Calculated properties

* Cu3Au-type Rh3Hf: PBE+D3 net magnetic moment 0.00 μB per formula unit
* tetragonal MnPr2BaS5 (space group I4/mcm, tetragonal): DFT (r2SCAN) (remark: 4f moments left out) total magnetic moment per formula unit 0.00 μB
* trigonal FeTi3B5 (space group P-3m1, trigonal): DFT (r2SCAN) (remark: the magnetic order is undecided) magnetic moment 0.00 μB per formula unit
* rhombohedral Sn3SrS4 (space group R-3m, rhombohedral): DFT (r2SCAN) total magnetic moment 0.00 μB/formula unit
* CoPt2Cu3 (space group Pmmm): PBEsol+SOC (remark: another spin order may be lower) net magnetic moment 2.32 μB per formula unit
* tetragonal Ni3Rh (space group I4/mmm, tetragonal): AM05 net moment 2.66 μB/formula unit
* monoclinic Nb4MgLi2O8 (space group P2/m, monoclinic): DFT (r2SCAN) magnetic moment 0.00 μB/formula unit
* CdZn3Te4 (space group P-43m): hybrid DFT (HSE06) total magnetic moment 0.00 μB/formula unit
* orthorhombic CoCu2DyBa2O7 (space group Ima2, orthorhombic): DFT (r2SCAN) (remark: 4f moments left out) net magnetic moment 0.00 μB/formula unit
* orthorhombic Mn2SiB2 (space group Cmmm, orthorhombic): DFT (r2SCAN) total magnetic moment 0.00 μB per formula unit
* monoclinic Nb8Cu9O24 (space group C2/m, monoclinic): DFT (r2SCAN) (remark: the magnetic order is undecided) total magnetization 1.00 μB per formula unit
* monoclinic AgCo4NbTi2 (space group P2/m, monoclinic): DFT (r2SCAN) (remark: doubtful; another spin order may be lower) magnetic moment 2.48 μB per formula unit
* cubic Mn8O (space group Fm-3m, cubic): vdW-DF-cx (remark: doubtful; another spin order may be lower) magnetic moment per formula unit 0.75 μB
* trigonal ZnMgS2 (space group P3m1, trigonal): hybrid DFT (HSE06) total magnetic moment 0.00 μB/formula unit
* monoclinic Co5Ca4Sr (space group P21/m, monoclinic): DFT (PBE) (remark: another spin order may be lower) total magnetic moment per formula unit 5.12 Bohr magnetons
* orthorhombic Bi3NiK6Sb2 (space group Pmmn, orthorhombic): DFT (PBE) magnetic moment 0.01 μB per formula unit
* Zr3Co (space group Pnma): DFT (r2SCAN) magnetic moment per formula unit 0.00 μB
* monoclinic Co2MgO3 (space group C2/m, monoclinic): r²SCAN+U total spin moment 3.0 μB per formula unit
* tetragonal Mn2Fe3 (space group I4/mmm, tetragonal): r²SCAN+rVV10 (remark: another spin order may be lower) total magnetic moment per formula unit 9.15 μB
* triclinic ZrCuF6 (space group P-1, triclinic): TASK (remark: other calculations of this phase find no net moment) total magnetic moment 1.00 μB per formula unit
* orthorhombic Sc2SiS (space group Cmcm, orthorhombic): DFT (r2SCAN) total spin moment 0.00 μB/formula unit
* orthorhombic CoFe7 (space group Fmmm, orthorhombic): DFT (PBEsol) (remark: doubtful; another spin order may be lower) total spin moment 1.59 μB/formula unit
* tetragonal Rh2Sr3O7 (space group I4/mmm, tetragonal): DFT (r2SCAN) (remark: the magnetic order is undecided) total magnetic moment per formula unit 2.19 Bohr magnetons
* tetragonal BeCoFeP (space group P4/nmm, tetragonal): DFT (PBE) total magnetization 0.22 μB per formula unit
* trigonal NiTiAs2 (space group P-3m1, trigonal): DFT (r2SCAN) total magnetic moment 0.00 μB per formula unit
* monoclinic Cr2TiS6 (space group C2/m, monoclinic): rVV10 (remark: another spin order may be lower) net magnetic moment 4.3 μB per formula unit
* CoPt2Ni (space group Pmmm): AM05 total magnetic moment per formula unit 3.10 μB
* LaNiRhIn (space group Pmma): r²SCAN+rVV10 magnetic moment per formula unit 0.00 μB
* monoclinic V3As2Se3 (space group C2/m, monoclinic): r²SCAN+rVV10 total spin moment per formula unit 0.00 μB
* PrY15Mo16O48 (space group Cm): r²SCAN+U (remark: 4f moments left out) magnetic moment 0.00 μB/formula unit
* tetragonal UCs4S4 (space group I-42m, tetragonal): r²SCAN+rVV10 total spin moment 2.00 μB/formula unit
* Ca4Cu3NiV4O16(OH)4 (space group P-1): DFT (r2SCAN) (remark: the magnetic order is undecided) magnetic moment per formula unit 1.00 μB